DFT results

[r2SCAN+rVV10] Pmc21 InGaN2(010) [wurtzite (10-10)] on P63mc ZnO(10-10): work of separation = 3.22 J/m², shortest distance across = 1.97 Å, interface dipole = -0.408 eV
[r2SCAN+rVV10] tetragonal AlInAs₂ (100) [zincblende (110)]/cubic Sr₃BiN (110): work of separation = 0.676 J/m², shortest distance across = 2.87 Å, interface dipole = 2.43 eV
[r2SCAN+rVV10] rhombohedral Pt₃Te₄ (0001)/trigonal Mg₄Ta₂O₉ (0001) (remark: this method failed a lab check: work of separation): work of separation = 0.420 J/m²
[r2SCAN+rVV10] tetragonal MgGeP₂ (100)/hexagonal K₃Sb (10-10), fit 2: work of separation = 0.898 J/m², shortest distance across = 2.65 Å, interface dipole = 2.64 eV